At the r2SCAN meta-GGA level, Pt substituting for Pd in La2PdGe2 [C2/m] (1 in 6) shows a unit-cell parameter a of 11.15 angstrom, a b-axis length of 4.422 angstrom, a c of 11.35 angstrom, a mean dopant–neighbour distance over the 3 closest atoms of 2.595 angstrom and a relative change in volume per atom of -0.040 %.

According to Stillinger-Weber (force field), Cd3Hg2Se2Te3 [R3m, rhombohedral] (remark: without LO-TO splitting) has a highest optical phonon frequency at Γ of 239 cm⁻¹.

At the r2SCAN meta-GGA level, YSc2AuO [P4/mmm, tetragonal] shows a reflectance at 450 nm of 46 %, a reflectance at 550 nm of 52 %, a reflectance at 633 nm of 49 % and a reflectance at 650 nm of 48 %.

According to r2SCAN shifted to the HSE06 gap, GaO [Imm2] has an absorption threshold for vertical transitions at α = 1 μm⁻¹ of 2.86 eV, a computed absorption threshold measured from the band-gap energy of 0.05 eV, an absorption threshold for vertical transitions at α = 10 μm⁻¹ of 4.62 eV, an α_dir(589 nm) of 0.00 per μm and an ideal solar conversion efficiency of a 0.5 micron thick PV cell without phonon-assisted absorption of 5.9 %.

At the r2SCAN meta-GGA level, CaLa4Al2 [R-3m, rhombohedral] shows a Ca-3d N(E_F) per eV per Ca atom of 0.21, a La-5d N(E_F) per eV per La atom of 0.98, a La-4f N(E_F) per eV per La atom of 0.077 and an Al-3p N(E_F) per eV per Al atom of 0.17.

According to r2SCAN meta-GGA, MgHfCuZn [F-43m] has a nearest-neighbour Hf–Cu distance of 2.77 angstrom, a nearest-neighbour Mg–Cu distance of 2.77 angstrom and a nearest-neighbour Mg–Zn distance of 2.77 angstrom.

At the r2SCAN meta-GGA level, Sc6GeAs3P2 [C2/m, monoclinic] shows a density of states at the Fermi energy of 0.21 per eV per atom.

At the r2SCAN+rVV10 level, Ba2AgPuS5 [Cmc21] shows a number of electrons in occupied 4d states per Ag atom of 9.7, a centroid of the occupied Ag 4d PDOS (E_F = 0) of -3.80 eV, a number of electrons in occupied 5p states per Ba atom of 6.0, a centroid of the occupied Ba 5p PDOS (E_F = 0) of -11.95 eV, a number of electrons in occupied 6d states per Pu atom of 2.5 and a number of electrons in occupied 5f states per Pu atom of 5.1.

At the r2SCAN meta-GGA level, a (031)-oriented ScTcGa surface [Imma, orthorhombic] shows a γ_surf of 1.81 J m-2.

At the r2SCAN+rVV10 level, In (101) on a WSi2 (101) substrate shows a work of separation W_sep of 1.66 J m-2, an adhesion work (no more than twice the surface energy of the metal) of 1.03 J m-2, a contact angle (CA) of 0 deg and an interfacial spacing d of 2.26 angstrom.

According to r2SCAN meta-GGA, Co3Zn2Ge [C2/m, monoclinic] has an elastic stiffness C11 of 282 GPa, an elastic stiffness C12 of 110 GPa, an elastic stiffness C13 of 67.8 GPa, an elastic stiffness C22 of 296 GPa, an elastic stiffness C23 of 76.5 GPa and an elastic stiffness C33 of 312 GPa.

At the r2SCAN meta-GGA level, AgInS2O8 [C2/m, monoclinic] shows a formation enthalpy of -1.46 eV per atom.

According to DFT (PBEsol), Ba2PdH4 [I4/mmm, tetragonal] has a bulk modulus K of 34 GPa.

At the rMS-RPBEl level, AgAl2Se4 [P-42m, tetragonal] shows a computed energy band gap of 0.00 eV.

At the r2SCAN meta-GGA level, YCuS2 [P2_12_12_1, orthorhombic] shows an E_hull of 52 meV atom⁻¹, a cohesive energy of the solid of 5.03 eV per atom and a mass density of 4.49 g/cm3.

According to r2SCAN with HSE06 band edges, the oxygen self-interstitial in Tb3WO6(BO3) [P6_3, hexagonal] (in the growth that favours it most) has a formation energy with the Fermi level at midgap of 2.31 eV.